Computed values

Ba5Si2N6(010) slab (P212121), Ba-terminated, with Ba, N and N beneath
functional: DFT-r2SCAN
remark: The ionisation energy lies outside the usual range, so it may be wrong
empty surface states below conduction bottom: 1.68 eV
tensile surface stress averaged over directions: 1.1 N/m

BaMn2O3 (Immm), T/K = 300
functional: r2SCAN+U
median free path (heat carriers): 24 nm
median speed (heat carriers): 2.8 km/s
median lifetime (heat carriers): 8.0 ps

La3Co2In7 (Cmmm)
functional: DFT-r2SCAN
states at the Fermi level: 0.44 per eV per atom

Rb4Mg2S5 (P1)
functional: r2SCAN+rVV10
density: 2.75 g/cm³
energy above competing phases: 50 meV/atom
cohesive energy: 3.38 eV/atom

β-ZrSi(001) slab (Cmcm)
functional: DFT-PBEsol
surface energy: 2.0 J/m2

zinc blende CuI
functional: HSE06+D3
net moment: 0.0 μB/atom

Zr6NiSb2 (P-62m)
functional: DFT-r2SCAN
shear modulus: 67 GPa
Young's modulus: 170 GPa

SrTeO3 (R-3)
functional: DFT-r2SCAN
energy of formation: -2.1 eV/atom

TaBS (R-3m)
functional: r2SCAN+rVV10
bulk modulus: 85 GPa

C12H12Br3N2Sb (P-1)
functional: r2SCAN+rVV10
nearest neighbours (H–C): 1.08 Å
nearest neighbours (N–C): 1.34 Å
nearest neighbours (C–C): 1.38 Å
nearest neighbours (N–Sb): 2.42 Å
nearest neighbours (Sb–Br): 2.61 Å
nearest neighbours (H–Br): 2.87 Å

MgSb2O2(PO4)2 (P1)
functional: r2SCAN shifted to the HSE06 gap
refractive index at long wavelengths: 1.77
electronic permittivity: 3.12
refractive index at 589 nm: 1.80
birefringence at long wavelengths: 0.092
birefringence at 589 nm: 0.117
Abbe number: 27

Mg2Pt4Pd2B(101) slab (I4/mmm), film thickness 4.6 Å
functional: DFT-PBEsol
work function: 5.3 eV

HoAsSe (Pnma), at 600 K
functional: DFT-r2SCAN
remark: metallic, and in good metals electrons carry most of the heat; the lattice part leaves out scattering by electrons, so may be too high
lattice thermal conductivity within one 100 nm grain (a): 1.1 W/(m K)
lattice thermal conductivity within one 100 nm grain (b): 3.2 W/(m K)
lattice thermal conductivity within one 100 nm grain (c): 2.8 W/(m K)

Co3Sn5Sb (P2/m)
functional: DFT-r2SCAN
states at the Fermi level: 0.45 per eV per atom

InTaO (P4mm)
functional: DFT-r2SCAN
volume: 17 Å³/atom

Li2PdAl (F-43m), (110) surface
functional: DFT-r2SCAN
surface energy: 1.0 J/m2

CsLi2Br3 (Immm)
functional: r2SCAN+rVV10
energy of formation: -1.8 eV/atom

CdHgZn2S4 (I-4)
functional: DFT-HSE06
lowest optical phonon at the zone centre (negative if imaginary): 51.81 cm⁻¹

HgSb2S2Cl2 (C2/m)
functional: DFT-PBEsol
volume: 26 Å³/atom

ScHf2NiCu2Al3 (Amm2)
functional: DFT-r2SCAN
mean interband ε2 from 800 to 2500 nm: 35

CsPuSbO6 (Imma)
functional: DFT-r2SCAN
sizes of spin moments (with spin-orbit coupling, Pu): 1.82 μB

P63/mmc Tb(10-10) on P21/m TiS3(001)
functional: r2SCAN+rVV10
shortest distance across: 2.59 Å
interface dipole: -1.38 eV

FeCo2AlC (P4/mmm), +2% biaxial (100) strain at constant perpendicular cell length
functional: DFT-PBEsol
lowest optical phonon at the zone centre (negative if imaginary): 164.8 cm⁻¹

CsSb (P212121)
functional: r2SCAN+rVV10
hole mass (along a): 0.38 m_e
hole mass (along b): 3.0 m_e
hole mass (along c): 10 m_e